Simulation summary

1. Zr3Mn4Ge4 (space group Immm): r2SCAN, for the best-conducting or the mean polarisation (remark: above a zero of ε1 at 0.80 eV that is too damped to count) energy ħω_pl of the lowest plasma resonance (highest-conductivity or mean polarisation) 18.22 eV
2. MgSc6S8 (space group Fm-3m): r2SCAN, for the best-conducting or the mean polarisation energy ħω_pl of the lowest plasma resonance (highest-conductivity or mean polarisation) 2.05 eV
3. ScTe (scandium monotelluride) (space group P63/mmc): r2SCAN, for the best-conducting or the mean polarisation (remark: above a zero of ε1 at 2.05 eV that is too damped to count) energy ħω_pl of the lowest plasma resonance (highest-conductivity or mean polarisation) 16.91 eV
4. Ac4SbS3 (space group C2/m): r2SCAN, for the best-conducting or the mean polarisation energy ħω_pl of the lowest plasma resonance (highest-conductivity or mean polarisation) 1.92 eV